Calculations on aluminum nitride with LDA yield a volume of the unit cell of 41.02 Å³ and a number of atoms in the cell of 4. With r²SCAN, we obtain for the Ba-Pd-Zn compound BaPdZn$_{2}$ (space group R3m) a volume of the unit cell (hexagonal axes, 12 atoms) of 291.9 Å³.